Computed values

crystal & space group & theory & result \\
\hline
As2S5 & Fdd2 & Boltzmann equation in r2SCAN & mean relative phonon linewidth at 300 K (BTE, r2SCAN) 11.78 % \\
Rb2RuO4 & Pnma & r²SCAN & 1/α at 30.4 nm (TDDFT) 25.5 nm; 1/α at 58.4 nm (TDDFT) 7.8 nm; 30.4 nm reflectivity calculated with time-dependent DFT 0.75 %; 58.4 nm reflectivity calculated with time-dependent DFT 7.6 % \\
GeMn$_{2}$O$_{6}$ & #162 & Boltzmann equation in the hybrid HSE06 & proportion of lattice thermal conductivity due to interband phonon tunnelling at 300 K (Boltzmann transport, HSE06) 1.00 %; mean relative phonon linewidth at 300 K (HSE06) 0.8 % \\
CsCl-type RuV & - & r²SCAN & vibrational Helmholtz energy A$_{vib}$ at 50 K 31 meV per atom; vibrational Helmholtz energy A$_{vib}$ at 100 K 28 meV per atom; vibrational Helmholtz energy A$_{vib}$ at 200 K 10 meV per atom; vibrational Helmholtz energy A$_{vib}$ at 298 K -19 meV per atom; vibrational Helmholtz energy A$_{vib}$ at 600 K -151 meV per atom; vibrational Helmholtz energy A$_{vib}$ at 1000 K -385 meV per atom \\